VScLa₂O₆ (P4/mmm) was studied in PBEsol, where its unit cell volume equals 122.9 Å³, its number of atoms in the cell equals 10 and its volume per atom equals 12.29 Å³. Ca₂Si₃C (R32) was studied in PBE, where its unit cell volume (hexagonal axes, 36 atoms) equals 645.6 Å³. Within MACE-MPA-0 (machine-learned potential), TaNb3 (Cmcm) is found to have a unit cell volume of 292.5 Å³ and a number of atoms in the cell of 16. Within PBE, BiSb₃Si₄O₁₄ (R3̄m) is found to have a unit cell volume (hexagonal axes, Z = 3) of 717.1 Å³. Ta₃ZnB₈ (P6/mmm) was studied in r²SCAN, where its unit cell volume (12 atoms) equals 111.0 Å³. La₃SbO₃ (C2/m) was studied in MACE-MPA-0+D3(BJ) (machine-learned potential), where its unit cell volume equals 601.3 Å³ and its number of atoms in the cell equals 28. Within PBE, Pb3Ge13 (P3m1) is found to have a unit cell volume of 436.4 Å³ and a number of formula units Z of 1. Within PET-OMAD-S+D3(BJ) (machine-learned potential), 2H-tin disulfide is found to have a unit cell volume (Z = 1) of 63.01 Å³. Within HSE12s, Ru₄LaCaP₄ (Cmmm) is found to have a unit cell volume of 333.5 Å³ and a number of formula units Z of 2. Sc₅GeTe₅ (C2/m) was studied in PBEsol, where its unit cell volume (22 atoms) equals 558.4 Å³. Within r²SCAN, CuIrW (P4/nmm) is found to have a unit cell volume of 83.58 Å³ and a number of formula units Z of 2. ReNbO₆ (I4) was studied in r2SCAN+rVV10, where its unit cell volume (Z = 2) equals 217.0 Å³.